Calculated properties

| Compound | Space group | Functional | Result |
|---|---|---|---|
| LuOCl | R3̄m, #166 | r2SCAN+rVV10 | cell volume V (hexagonal axes, 18 atoms) 326.2 Å³ |
| RbCrO₂ | R3̄m, #166 | DFT-r2SCAN | volume of the unit cell (hexagonal axes, 12 atoms) 155.6 Å³; volume per atom 12.97 Å³ |
| ZnBe₂Te₃ | Imm2, #44 | DFT-r2SCAN | unit cell volume 294.4 Å³; number of formula units Z 2 |
| B3AsO6 | Pnn2 | DFT-r2SCAN | unit-cell volume (20 atoms) 231.8 Å³ |
| W₅Rh | P4/mmm, #123 | DFT-r2SCAN | unit cell volume 93.91 Å³; number of atoms in the cell 6 |
| NdOsI | P-3m1 | optB88-vdW | cell volume V 186.2 Å³; number of formula units Z 2; volume per atom 31.04 Å³ |
| Si₂CSn | Ama2, #40 | DFT-PBEsol | unit cell volume (Z = 4) 272.8 Å³; volume per atom 17.05 Å³ |
| PdNi₂ | Immm, #71 | DFT-PBEsol | unit cell volume (6 atoms) 71.39 Å³ |
| Tl₂Ag₂TeS | Pmc2₁, #26 | r2SCAN+rVV10 | unit cell volume (12 atoms) 302.5 Å³ |
| Hg₃Se₂Cl₂ | I2₁3, #199 | r2SCAN+rVV10 | cell volume V (28 atoms) 743.1 Å³; volume per atom 26.54 Å³ |
| In2Te2S | R3m | r2SCAN+rVV10 | cell volume (hexagonal axes, 15 atoms) 466.4 Å³ |
| Ag₂HgGeTe₄ | I4̄, #82 | DFT-r2SCAN | volume of the unit cell (Z = 2) 517.3 Å³ |
| LaBi₂O₄Br | P4/mmm, #123 | DFT-r2SCAN | unit cell volume (8 atoms) 148.6 Å³ |
| La2IrRh | Fm-3m | r2SCAN+D3(BJ)-ATM | volume of the conventional unit cell (16 atoms) 363.3 Å³; volume per atom 22.71 Å³ |
| Dy₃PtAl₃Si₂ | P6̄2m, #189 | DFT-PBE | unit-cell volume (9 atoms) 174.7 Å³ |
| LiBa₂RuO₆ | Fm3̄m, #225 | DFT (LDA) | unit cell volume (40 atoms) 490.2 Å³ |